Computed values

r2SCAN predicts that rhombohedral Y2Fe12Co5 (space group R-3m) has a magnetic moment per formula unit of 39.59 μB.
r2SCAN predicts that orthorhombic NaGaH4 (sodium gallium hydride) (space group C222_1) has a net magnetic moment of 0.00 μB/formula unit.
HISS gives ZrFe4Si2 (space group P42/mnm) (remark: other calculations of this phase find no net moment) a total magnetic moment of 11.14 μB per formula unit.
HSE06 predicts that MnPd2Pb (space group Fm-3m) has a net magnetisation per formula unit of 4.67 μ_B.
r2SCAN+rVV10 gives monoclinic NaCuZr2S5 (space group C2/m) a magnetic moment per formula unit of 0.00 μB.
r2SCAN gives CsCuTeO3 (space group P21/m) a total magnetic moment of 0.00 μB per formula unit.
r2SCAN+rVV10 gives triclinic KRhH2Cl8 (space group P-1) a net moment per formula unit of 0.00 μB.
r2SCAN predicts that monoclinic La3FeSn3 (space group C2/m) has a magnetic moment of 0.00 μB/formula unit.
WC predicts that cubic CrRu (space group Pm-3m) (remark: other calculations of this phase find no net moment) has a magnetic moment of 1.77 μB/formula unit.
r2SCAN predicts that rhombohedral Pd4Cu5Zn (space group R3m) has a total magnetic moment of 0.00 μB per formula unit.
HSEsol gives Be2SeS (space group Pna21) a magnetic moment per formula unit of 0.00 μB.
TM gives monoclinic VTe4 (space group C2/c) (remark: another spin order may be lower) a net magnetic moment of 1.02 μB/formula unit.